Computed values

With MACE-MPA-0 (machine-learned potential), we obtain for Ga2Hf [Cmcm] a unit cell volume (Z = 4) of 213.5 Å³.